PbSi4CGe4 in Imm2; DFT-PBE; volume of the conventional unit cell 424.0 Å³; number of formula units Z 2; volume per atom 21.20 Å³
Nb3Co4Si7 in Cmcm; DFT-PBE; volume of the conventional unit cell 767.2 Å³; number of atoms in the cell 56; volume per atom 13.70 Å³
LiRhSe2 in R3m; DFT-PBEsol; volume of the conventional unit cell (hexagonal axes) 233.4 Å³; number of formula units Z 3; volume per atom 19.45 Å³
Tl2TeBr6 in P4/mnc; BEEF-vdW; volume of the conventional unit cell 690.1 Å³; number of atoms in the cell 18
InAlSbAs in Pmm2; MACE-MPA-0 (machine-learned potential); volume of the conventional unit cell 117.7 Å³; number of formula units Z 1; volume per atom 29.44 Å³
La2FeAlO6 in P4/mmm; DFT-PBEsol; volume of the conventional unit cell (Z = 1) 108.6 Å³
V3Al2 in I4/mmm; DFT-r2SCAN; volume of the conventional unit cell 143.5 Å³; number of formula units Z 2; volume per atom 14.35 Å³
TiAl2 in Cmcm; MACE-MPA-0 (machine-learned potential); volume of the conventional unit cell (Z = 4) 191.2 Å³; volume per atom 15.93 Å³
Ni9Cd3CN2 in P-3m1; SevenNet-0 (machine-learned potential); volume of the conventional unit cell 170.7 Å³; number of atoms in the cell 15
Ag3SBr in R32; DFT-r2SCAN; volume of the conventional unit cell (hexagonal axes) 343.4 Å³; number of atoms in the cell 15; volume per atom 22.89 Å³
Na3Mg6Sc(PO4)6 in R-3c; DFT-r2SCAN; volume of the conventional unit cell (hexagonal axes, 240 atoms) 2458 Å³; volume per atom 10.24 Å³
Ge3Al5 in Cmmm; PET-OMAD-S (machine-learned potential); volume of the conventional unit cell (16 atoms) 271.0 Å³
Co3Ni2AgIn2 in R3m; PET-OMat-S (machine-learned potential); volume of the conventional unit cell (hexagonal axes, 24 atoms) 338.8 Å³; volume per atom 14.11 Å³
LiLuMgN2 in P3m1; DFT-r2SCAN; volume of the conventional unit cell (Z = 1) 57.15 Å³
Y6Al2N in Fm-3m; LAK; volume of the conventional unit cell (Z = 4) 912.8 Å³
V2Ru3Ir3 in R-3m; SOGGA; volume of the conventional unit cell (hexagonal axes) 320.4 Å³; number of formula units Z 3; volume per atom 13.35 Å³
L21 AgAuZn2; DFT-r2SCAN; volume of the conventional unit cell 248.5 Å³; number of atoms in the cell 16; volume per atom 15.53 Å³
Pt2CuAl in Pmmm; SevenNet-0 (machine-learned potential); volume of the conventional unit cell (Z = 1) 56.47 Å³
AlSb2Te2BrCl4 in C2/c; r²SCAN+rVV10; volume of the conventional unit cell (Z = 8) 2312 Å³
Ni5Sn in Cmmm; DFT-PBEsol; volume of the conventional unit cell 140.8 Å³; number of formula units Z 2
SrMnSbAs in Imm2; r²SCAN+rVV10; volume of the conventional unit cell (16 atoms) 405.1 Å³
Mn2F3I in Cm; HSE06+D3 (remark: not the ground state); volume of the conventional unit cell (12 atoms) 280.3 Å³; volume per atom 23.36 Å³
C15H14FNO4 in Pc; r²SCAN+rVV10; volume of the conventional unit cell (Z = 2) 626.5 Å³
Au3In3S3Te2Se in Cm; DFT-PBEsol; volume of the conventional unit cell (24 atoms) 663.5 Å³